MgZn3O4 [P-43m]
functional: PET-MAD-S 1.6+D3(BJ) (machine-learned potential)
average κ_L at 300 K: 37.75 W/m·K
κ_l,avg (300 K, no isotope scattering): 41.41 W/m·K

wurtzite CdS [P63mc], +2% uniaxial strain along [0001]
functional: PET-OMat-S (machine-learned potential)
average κ_L at 300 K: 15.05 W/m·K
κ_lat ⊥ c at 300 K: 14.26 W/m·K
c-axis lattice thermal conductivity at 300 K: 16.63 W/m·K
κ_l,avg (300 K, no isotope scattering): 15.71 W/m·K
measured: unstrained CdS (P63mc): thermal conductivity 15.9 W/(m K) (287 K); unstrained CdS (greenockite, P63mc): thermal conductivity 14 W/(m K) (in the basal plane), thermal conductivity 16 W/(m K) (along c)

Cd3S2Te [R3m]
functional: PET-OMAD-S (machine-learned potential)
average κ_L at 300 K: 3.989 W/m·K
κ_lat ⊥ c at 300 K: 4.502 W/m·K
c-axis lattice thermal conductivity at 300 K: 2.963 W/m·K
κ_l,avg (300 K, no isotope scattering): 4.062 W/m·K